Computed values

Sc$_2$Mn$_3$Ge [P6$_3$/mmc, no. 194]; MACE-MPA-0 (machine-learned potential); formation energy -0.38 eV per atom
Rb$_3$Cu$_2$FeCl$_9$ [C2/m, no. 12]; r2SCAN+U; formation energy -1.45 eV per atom
KSrTiTaO$_6$ [Cm, no. 8]; r2SCAN+rVV10; formation energy -3.25 eV per atom
BaIr$_2$Ru [R3m, no. 160]; vdW-DF-C09 (remark: doubtful: it includes the strain energy of another functional's geometry); formation energy 0.21 eV per atom
BaNiHfS$_3$ [Cmcm, no. 63]; DFT-r2SCAN; formation energy -1.73 eV per atom
BaSr$_2$CdTe$_4$ [P2/m, no. 10]; rSCAN (remark: doubtful: it includes the strain energy of another functional's geometry); formation energy -1.54 eV per atom
TiMoS$_2$Se$_2$ [P$\bar{6}$m2, no. 187]; RPA@r2SCAN; formation energy -1.04 eV per atom
Sc$_2$Ag$_2$Cu$_2$InGa [P$\bar{4}$m2, no. 115]; vdW-DF3-opt1; formation energy -0.33 eV per atom
In$_2$SeS [P3m1, no. 156]; vdW-DF-cx; formation energy -0.37 eV per atom
Nb$_2$NiSi$_2$ [C2/m, no. 12]; DFT-r2SCAN; formation energy -0.74 eV per atom
AgCuBr$_6$ [P$\bar{1}$, no. 2]; r2SCAN+rVV10; formation energy -0.21 eV per atom
dreyerite (bismuth vanadate); optB88-vdW (remark: doubtful: it includes the strain energy of another functional's geometry); formation energy -2.22 eV per atom
EuIr$_2$Si$_2$ [I4/mmm, no. 139]; DFT-r2SCAN; formation energy -1.05 eV per atom
monoclinic cerium tantalate; r2SCAN+U; formation energy -3.61 eV per atom
Y$_3$Ni$_3$Zn$_8$ [Immm, no. 71]; DFT-r2SCAN; formation energy -0.37 eV per atom
Ti$_3$Pd$_2$Sn$_3$ [P$\bar{6}$2m, no. 189]; DFT-r2SCAN; formation energy -0.46 eV per atom